{"compound": "cubic AlNi2Mg", "space_group": "Fm-3m", "method": "AM05", "unit cell volume (Z = 4) [Å³]": 201.4}
{"compound": "rhombohedral NbTaLi2O6", "space_group": "R3", "method": "DFT-PBE", "cell volume (hexagonal axes) [Å³]": 327.3, "number of formula units Z": 3, "volume per atom [Å³]": 10.91}
{"compound": "pyrite iridium oxide", "method": "SevenNet-l3i5 (machine-learned potential)", "cell volume V (12 atoms) [Å³]": 120.2, "volume per atom [Å³]": 10.02}
{"compound": "rock-salt thallium iodide", "method": "PET-MAD-S 1.6 (machine-learned potential)", "volume of the unit cell [Å³]": 348.8, "number of atoms in the cell": 8}